Calculated properties

Task: estimate the vdW-DF3-opt2 result for Cs2Te5 (C2/m).
Answer: cell volume 570.6 Å³, number of formula units Z 2 and volume per atom 40.75 Å³

Q: What does rMS-RPBEl give for Ni₅MgAs (P4/mmm)?
A: The cell volume (Z = 1) is 86.84 Å³.

Task: estimate the PET-OMat-S (machine-learned potential) result for Al₃In₂As₂Sb₃ (Cm).
Answer: cell volume 596.0 Å³ and number of formula units Z 2

Task: estimate the optB88-vdW result for Cs₂PbZnF₆ (Fm3̄m).
Answer: cell volume 746.6 Å³ and number of atoms in the cell 40

Task: estimate the r2SCAN result for Na₃Au₅S₄ (Ccce).
Answer: cell volume (Z = 8) 2219 Å³

Q: What does PBE+D3(BJ) give for NbSnReWS8 (Pmm2)?
A: The cell volume is 225.8 Å³, the number of atoms in the cell is 12 and the volume per atom is 18.82 Å³.

Q: What does MACE-MPA-0 (machine-learned potential) give for La₄Ag₂O (I4/mmm)?
A: The cell volume is 386.9 Å³ and the number of atoms in the cell is 14.

Task: estimate the PBE result for InLiO (C2/m).
Answer: cell volume (Z = 8) 406.5 Å³ and volume per atom 16.94 Å³